At the DFT (r2SCAN) level, RuCo3NiAg3 (P1) (P1 order with 53% unlike pairs) (remark: doubtful) shows an energy per atom referenced to the P1-ordered phase with 40% unlike pairs of 7.757 meV atom⁻¹.